Calculations on the tetragonal CaHI (001)/orthorhombic SrHfO3 (010) interface with r2SCAN+rVV10 yield a W_sep of 0.40 J m⁻², a closest atomic contact across the interface of 3.27 Å and a potential step due to the interface dipole of -0.69 eV.
With r2SCAN+rVV10, we obtain for GeSe (germanium selenide) [I4/m] a mean Bader charge on germanium atoms of 0.70 e and a mean Bader charge on selenium atoms of -0.70 e.
Calculations on Ag5Ga4 [I4/mmm] with r²SCAN yield a cell volume per atom of 17.4 A^3/atom.
Calculations on the (001) surface of beta-TeO2 [Pbca] (ending in O over Te) with r2SCAN+rVV10 yield a cleavage energy Ecl of 29.4 meV/Å^2 and a tensile surface stress τ averaged over in-plane directions of 0.3 N/m.
Calculations on Al2STe2 [Imm2] with PBEsol yield a mh* (harmonic average over directions) of 0.494 m0, a polycrystalline shear modulus in the Voigt-Reuss-Hill approximation of 16.82 GPa, an aggregate Young's modulus Y (VRH) of 41.17 GPa, a νH of 0.224 and a longitudinal wave speed cL in a polycrystal of 3.445 km/s.
With MS2, we obtain for LiRuF6 [P312] a largest atomic spin magnetic moment of 2.124 μ_B.
With r2SCAN with HSE06 band edges, we obtain for the tantalum self-interstitial (Ta_i) in Ta2O5 (tantalum pentoxide) [Cm] (remark: further charges may be stable) a (3+/5+) transition level above the valence band of 3.64 eV, a (3+/5+) transition level below the conduction band of 0.99 eV, a (+/3+) transition level above the valence band of 4.09 eV and a (+/3+) transition level below the conduction band of 0.54 eV.
With r²SCAN, we obtain for ZrS (zirconium monosulfide) [I41md] a convex hull distance ΔE_hull of 16 meV per atom, an atomisation energy per atom of 6.17 eV atom⁻¹ and a ρ of 5.72 g/cc.